compound  symmetry  system  functional  result  experiment
zinc-blende GaN  F-43m  -  hybrid DFT (HSE06)  calculated least direct gap 3.05 eV  band gap 3.3 eV (zincblende, 0 K, direct)
KYI4  C2/m  -  hybrid DFT (HSE06)  calculated least direct gap 3.22 eV; calculated band gap with spin-orbit coupling 2.83 eV; calculated least direct gap with spin-orbit coupling 3.02 eV  -
Sr6Ir(CN2)2N3  #18  -  hybrid DFT (HSE06)  calculated least direct gap 1.71 eV  -
C13H20BrNO2  #2  -  hybrid DFT (HSE06)  calculated least direct gap 3.95 eV; calculated band gap with spin-orbit coupling 3.88 eV  -
KFe(SeO4)2  #12  -  hybrid DFT (HSE06)  calculated least direct gap 3.86 eV  -
Cr2GeVS6  R3  -  hybrid DFT (HSE06)  calculated least direct gap 1.12 eV  -
K3Co2PaO6  C2/m  -  r2SCAN+U  calculated least direct gap 2.91 eV; calculated band gap with spin-orbit coupling 2.82 eV  -
KNa4GeAs3  #62  -  hybrid DFT (HSE06)  calculated least direct gap 1.26 eV; calculated band gap with spin-orbit coupling 1.08 eV  -
Tl2Pb3NpSe6  #12  -  r2SCAN+rVV10  calculated least direct gap 0.86 eV  -
Na8Al6HSi6O26F  #1  -  hybrid DFT (HSE06)  calculated least direct gap 4.96 eV  -
AgCuNi2F8  #65  -  r2SCAN+U  calculated least direct gap 0.26 eV  -
Sr3Sc2O6  #64  -  hybrid DFT (HSE06)  calculated least direct gap 4.09 eV; density 4.52 g/cm³; energy above competing phases 34 meV/atom  -
Ba2SnO4 (barium orthostannate)  #123  -  hybrid DFT (HSE06)  calculated least direct gap 3.21 eV  -
Ca2CrReO6  P21/c  -  hybrid DFT (HSE06)  calculated least direct gap 1.28 eV  -
LiTl3Zr3S8  #166  -  hybrid DFT (HSE06)  calculated least direct gap 1.40 eV; calculated band gap with spin-orbit coupling 1.37 eV; calculated least direct gap with spin-orbit coupling 1.37 eV  -
FePtSbO6  #163  -  hybrid DFT (HSE06)  calculated least direct gap 2.74 eV; calculated band gap with spin-orbit coupling 2.67 eV  -
Li2Sr2ZrS5  C2/m  -  hybrid DFT (HSE06)  calculated least direct gap 2.10 eV; calculated band gap with spin-orbit coupling 1.71 eV  -
C5H13N3O5  #4  -  hybrid DFT (HSE06)  calculated least direct gap 5.54 eV; calculated band gap with spin-orbit coupling 5.54 eV  -
BiGaGeO5  #15  -  hybrid DFT (HSE06)  calculated least direct gap 3.84 eV; calculated band gap with spin-orbit coupling 3.40 eV; calculated least direct gap with spin-orbit coupling 3.42 eV  -
Mg3Bi2 (magnesium bismuthide)  #122  -  hybrid DFT (HSE06)  calculated least direct gap 0.93 eV  -
CuPt2F12  #2  -  hybrid DFT (HSE06)  calculated least direct gap 0.95 eV  -
Cu2Mo4O13  #2  -  hybrid DFT (HSE06)  calculated least direct gap 2.01 eV  -
tetragonal TlInTe2  I4/mcm  on the r2SCAN+rVV10 structure  hybrid DFT (HSE06)  calculated least direct gap 1.08 eV  -
Mg2TeO5  #63  -  hybrid DFT (HSE06)  calculated least direct gap 4.17 eV; calculated band gap with spin-orbit coupling 4.17 eV  -